Simulation summary

Ta6W5Ru [Immm, #71] was studied in r2SCAN+rVV10, where its volume equals 16.5 Å^3/atom.
Within DFT (r2SCAN), FeCr2Se4 (110) [C2/m, #12] (half a layer of Fe termination above Se, from the bulk band edges) is found to have an E_vac − E_VBM of 5.49 eV.
BaZnTi2N4 [P6122, #178] was studied in DFT (r2SCAN), where its density ρ equals 4.39 g/cc, its E_hull (compound itself excluded from the hull) equals 15 meV/atom and its atomisation energy per atom equals 5.28 eV/atom.
MoFeNiRh [I-4m2, #119] was studied in DFT (r2SCAN), where its real part of the relative permittivity at 633 nm equals 2.1 and its optical dielectric constant (imaginary part, 633 nm) equals 37.
CsGaTiO4 [Cm, #8] was studied in DFT (r2SCAN), where its titanium 3d occupation number per atom equals 2.1, its DOS-weighted average of E − E_VBM over occupied Ti 3d states equals -2.48 eV, its oxygen 2p occupation number per atom equals 5.0 and its DOS-weighted average of E − E_VBM over occupied O 2p states equals -1.72 eV.
C18H4Br4N4S4 [P-1] was studied in SCAN0, where its computed E_g (direct) equals 2.965 eV.
Within PET-OMat-S (machine-learned potential), CdZn4Se4Te [R3m, #160] is found to have a wavenumber of the lowest-lying optical phonon at the Brillouin zone centre (negative if imaginary) of 25.26 cm⁻¹.
Within DFT (r2SCAN), Co2In3 [C2/m, #12] is found to have an elastic stiffness constant C46 of -1.5 GPa.